Task: estimate the r2SCAN meta-GGA result for N in place of As or P at the interface of In0.5Ga0.5P on GaAs(001) (0.78×10¹⁴ per cm²).
Answer: segregation energy from bulk GaAs -0.22 eV, segregation energy from bulk In$_{0.5}$Ga$_{0.5}$P -0.01 eV and shift in band alignment of In$_{0.5}$Ga$_{0.5}$P with respect to GaAs 0.00 eV

Task: estimate the HSE06 hybrid DFT result for H as an interstitial at the interface of Au(001) on GaAs(001) (1.56×10¹⁴ per cm²) (remark: a lone dopant may differ; an idealized interface; the same calculation in r2SCAN failed its lab check on Si and Ge).
Answer: segregation energy from bulk GaAs -1.65 eV, dopant segregation energy (interface minus Au bulk) -0.52 eV and energy of transfer from bulk GaAs to bulk gold -1.14 eV

Task: estimate the HSE06 hybrid DFT result for C substituting for Si at the HfSi$_2$(010)/Si(001) interface (at a coverage of 1.69 × 10¹⁴ atoms cm⁻²) (remark: another sort of site lies lower; the contact is strongly strained; a lone dopant may differ; an idealized interface; the same calculation in r2SCAN failed its lab check).
Answer: dopant segregation energy (interface minus Si bulk) -0.32 eV, segregation energy from bulk HfSi$_2$ -1.34 eV and energy to move the dopant from the silicon interior to the HfSi$_2$ interior 1.01 eV

Task: estimate the r2SCAN meta-GGA result for substitutional S on Ge or Si sites at the Ge/Si(110) interface (at a coverage of 0.8 × 10¹⁴ atoms cm⁻²).
Answer: dopant segregation energy (interface minus Si bulk) -0.18 eV and dopant segregation energy (interface minus Ge bulk) 0.07 eV